First-principles data

When the (0001) facet of La2O3 [R-3c] (5.1 Å thick film) is calculated with PBEsol+D3(BJ) (remark: doubtful: it includes the strain energy of another functional's geometry), the surface energy is 1.40 J/m2. We ran r2SCAN+rVV10 on the (010) facet of Cs3AsSe4 [Pnma] (Cs termination above Se) and found that its surface energy is 0.25 J/m2. When the (230) facet of Hg4Se3S [Pmn2_1] is calculated with r2SCAN+rVV10 (remark: perhaps lowered by a distortion), the surface energy is 0.25 J/m2. We ran r²SCAN on the (10-11) surface of Ba2Ge5Si3O18 [P-6] (remark: perhaps lowered by a distortion) and found that its surface energy is 1.29 J/m2. We ran r²SCAN on the (001) facet of SrMgP3O2N5 [P2_1/c] (P termination above 2 N) and found that its surface energy is 1.50 J/m2. When the (0001) facet of Mg3Zr4 [P6_3/m] (7.5 Å thick film) is calculated with EAM (force field), the surface energy is 1.22 J/m2. We ran r2SCAN+rVV10 on the (111) surface of Mg3Hg12RuS16 [Fmm2] and found that its surface energy is 0.45 J/m2. When the (10-10) facet of BaBe5 [P6/mmm] is calculated with PBEsol (remark: perhaps lowered by a distortion), the surface energy is 0.37 J/m2. We ran r²SCAN on the (011) facet of Ba3Al2Sn2 [Immm] (a half-occupied layer of Ba termination above Ba and Sn) and found that its surface energy is 0.75 J/m2. We ran r2SCAN+U on the (010) surface of Dy2Co(SO4)2(TeO3)2 [P-1] (ending in O over O and OTe) and found that its surface energy is 0.37 J/m2. When the (10-10) surface of YbZnPb [P63mc] (4.1 Å film) is calculated with PBEsol, the surface energy is 0.99 J/m2. When the (10-10) facet of Ti4GeC3 [P6_3/mmc] (Ge (out of Ti2GeC2) termination above 2 Ti (out of Ti4C2), 2 C (out of Ti2GeC2), Ti2Ge (out of Ti2GeC2), Ti2C2 (out of Ti4C2), Ti2C2 (out of Ti2GeC2) and Ti2GeC2) is calculated with r²SCAN, the surface energy is 2.04 J/m2. We ran r²SCAN on the (001) facet of Ba15AgW7ReO40 [Cm] and found that its surface energy is 0.48 J/m2. When the (010) facet of Y2Cr2C3 [C2/m] (8.4 Å thick film) is calculated with PBEsol, the surface energy is 2.36 J/m2. When the (100) facet of BaCuAs [I4_1md] (4.4 Å thick film) is calculated with r²SCAN, the surface energy is 0.71 J/m2. We ran r²SCAN on the (110) facet of β-LiGaO2 (remark: may be polar) and found that its surface energy is 1.57 J/m2. We ran r2SCAN+rVV10 on the (01-11) surface of InSnSb [P3m1] and found that its surface energy is 0.48 J/m2. When the (010) surface of Cs3Yb(SO4)3 [Cc] (ending in CsO over Cs) is calculated with r²SCAN, the surface energy is 0.24 J/m2. We ran CHGNet 0.3.0 (machine-learned potential) on the (110) facet of Rb2CoO3 [Cmce] (7.8 Å thick film) (remark: not the ground state) and found that its surface energy is 0.28 J/m2. When the (001) facet of MgYGe [I4/mmm] (7.6 Å thick film) is calculated with r²SCAN, the surface energy is 0.93 J/m2. When the (10-10) facet of NiRu3 [P6_3/mmc] (non-spin-polarized) is calculated with r²SCAN, the surface energy is 2.81 J/m2. We ran r²SCAN on the (110) facet of PbHf2O5 [Cmmm] (remark: perhaps lowered by a distortion) and found that its surface energy is 1.18 J/m2. We ran r²SCAN on the (101) surface of Fe3O4 [Imma] (ending in half a plane of Fe over Fe and 4 O) and found that its surface energy is 1.33 J/m2. We ran PBEsol on the (11-20) surface of Ba3Au [R-3m] (6.9 Å film) and found that its surface energy is 0.44 J/m2. We ran PBEsol on the (11-20) facet of MgAlB4 [P6/mmm] (4.5 Å thick film) and found that its surface energy is 2.72 J/m2. We ran r²SCAN on the (10-11) facet of MgNb2O6 [P-3] and found that its surface energy is 0.64 J/m2. We ran r²SCAN on the (110) facet of LiHfPtAl [F-43m] and found that its surface energy is 1.21 J/m2. We ran r²SCAN on the (001) facet of Gd2S3 [Pnma] (15.1 Å thick film) (remark: doubtful: it includes the strain energy of another functional's geometry) and found that its surface energy is 1.19 J/m2. When the (010) facet of KBaHfWO5N [Imm2] is calculated with r²SCAN, the surface energy is 1.32 J/m2. We ran r2SCAN+rVV10 on the (02-21) facet of Tl3AsSe3 [R3m] and found that its surface energy is 0.33 J/m2. When the (130) facet of CuBe2P2N5 [C222_1] is calculated with r²SCAN (remark: may be polar), the surface energy is 1.84 J/m2. We ran r2SCAN+rVV10 on the (102) surface of InSb [P4/nmm] and found that its surface energy is 0.43 J/m2.